Ti3Ru3IrPt2Sn3 in Imm2
functional: LDA
remark: doubtful: it includes the strain energy of another functional's geometry
excess enthalpy over a mechanical mixture of I-4m2 TiRuIrSn and I-4m2 TiRuPtSn: -3.438 meV atom⁻¹

SnO2(100) [P4_2/mnm] on top of AuI(001) [P4_2/ncm]
functional: r2SCAN+rVV10 with HSE06 band edges
valence band discontinuity ΔEv (positive if higher in SnO2): -3.52 eV
conduction band discontinuity ΔEc (positive if higher in SnO2): -2.77 eV

Cs4Hg3Br10 in #139
functional: r2SCAN+rVV10
lightness (L*): 47
a*: -1
CIELAB b*: 1
C*: 2

Si(110) [Fd-3m] on top of Lu2WO6(001) [P2/c]
functional: r2SCAN+rVV10 with HSE06 band edges
valence band discontinuity ΔEv (positive if higher in Si): 3.77 eV
conduction band discontinuity ΔEc (positive if higher in Si): 0.14 eV

YScAu2Ga2 in C2/m
functional: OFR2
density of states N(E) averaged over approximately EF ± 0.4 eV: 0.450 states/eV per atom

C6H16Cl2GeP2 in #15
functional: r2SCAN+rVV10
m*_DOS (electrons): 2.7 m₀
Nc at 300 K: 1.1e+20 per cm³
energy separation between the two lowest conduction bands: 0.10 eV
mh*: 6.7 m₀
hole DOS mass mdh: 7.8 m₀
Nv at 300 K: 5.5e+20 per cm³

RbLaSnBr6 in P312, +2% biaxial strain in the (11-20) plane
functional: PBEsol
atomic volume: 41.4 Å3/atom

Sc2Mg in Cmcm
functional: r2SCAN+D3(BJ)
density of states N(E) averaged over approximately EF ± 0.4 eV: 1.174 states/eV per atom

Sc2NiAg (110) surface in #123, 4.5 Å film
functional: r²SCAN
average nearest-neighbor distance ⟨dNN⟩: 2.553 angstrom
vertical distance between the film's topmost and bottommost nuclei: 2.350 angstrom
minimum nearest-neighbour distance: 2.461 angstrom

Cu2SiS3 in #36, neutral V_Si, Si-rich
functional: r²SCAN
formation energy before relaxation: 3.66 eV

RbLaIn2Br6 in #146
functional: r2SCAN+rVV10
energy above the convex hull: 86 meV atom⁻¹
energy of cohesion: 3.47 eV/atom
density ρ: 4.07 g/cm3

SrBi5O9 in #1
functional: r2SCAN+rVV10
computed 1L band gap: 0.92 eV
computed Eg,dir (monolayer): 0.93 eV

SrAu2Si2 in I4/mmm
functional: PBEsol+SOC
ωp (E ∥ a): 5.3 eV
Drude plasma energy ħω_p in the c direction: 5.8 eV

Pt2Ge3 in #194
functional: r²SCAN
remark: elastically unstable
density ρ: 11.4 g/cm3

HfSi in Cmcm
functional: r2SCAN-L
remark: doubtful
average band velocity magnitude at EF: 5.145 10⁵ m/s

CaMgIn6 in #187
functional: r²SCAN
orbital-resolved DOS at EF for Ca 3d (eV⁻¹ per Ca atom): 0.43
orbital-resolved DOS at EF for In 5s (eV⁻¹ per In atom): 0.11
orbital-resolved DOS at EF for In 5p (eV⁻¹ per In atom): 0.37

Ba5SrTe6 in #12, mobile electrons
functional: HSE06+SOC
thermopower at 600 K for a doping level of 1e+18 cm⁻³: -572 μV/K
thermopower at 600 K for a doping level of 1e+19 cm⁻³: -375 μV/K
thermopower at 600 K for a doping level of 1e+20 cm⁻³: -186 μV/K
thermopower at 600 K for a doping level of 1e+21 cm⁻³: -53 μV/K

Ba6Ga3O in #36
functional: r²SCAN
net magnetization: 0.10 μB per atom

Zr2TaPd in #123
functional: r²SCAN
optical absorption per unit volume of a small spherical particle in water between 400 and 700 nm: 18 μm²/μm³
optical absorption per unit volume of a small spherical particle in water between 700 and 1350 nm: 3.8 μm²/μm³

Mg(VO)2(PO4)2 in #14
functional: r2SCAN+U
largest sphere-integrated spin magnetic moment: 0.73 μB
stabilization energy of the best altermagnetic state over the best competing magnetic state: -4.1 meV per magnetic atom

YO(NO3) in #54
functional: HSE06
computed energy gap: 4.53 eV

MgSc2O4 in #227, holes
functional: r2SCAN+SOC
thermopower at 300 K for a doping level of 1e+18 cm⁻³: 739 μV/K
thermopower at 300 K for a doping level of 1e+19 cm⁻³: 541 μV/K
thermopower at 300 K for a doping level of 1e+20 cm⁻³: 346 μV/K
thermopower at 300 K for a doping level of 1e+21 cm⁻³: 169 μV/K

monoclinic HfO2 in #14, Li_i-S_O associate
functional: HSE06
remark: some electrons of S_O–Li_i(-1) may be the host's own; a level of S_O–Li_i may be missing; shallow levels aren't counted
lowest charge at which the defect is stable: -1 e

Y2Si2O7(010) [C2/m]/In2Ge2O7(010) [C2/m] stack, lattice match 2
functional: r2SCAN+rVV10
interface separation energy: 3.04 J m-2
shortest interatomic distance across the interface: 2.14 angstrom
interface dipole barrier: -1.66 eV